MgZn2CdS2Se2 [Pm] by PBEsol+U => conventional cell volume 181.7 Å³, number of formula units Z 1
Cu2SiO5 [P-1] by DFT-r2SCAN => conventional cell volume (64 atoms) 809.0 Å³
rhombohedral Au1 Se1 Sn2 [R-3m] by r²SCAN+rVV10 => conventional cell volume (hexagonal axes) 286.1 Å³, number of atoms in the cell 12
4H-SnS2 [P63mc] by r²SCAN+rVV10 => conventional cell volume (Z = 2) 138.6 Å³, volume per atom 23.10 Å³